- Sr2AuGaN in P21/m: r2SCAN per-atom electron population of the occupied N(2p) states 4.6, E_F-referenced center of mass of the occupied N 2p partial DOS -2.68 eV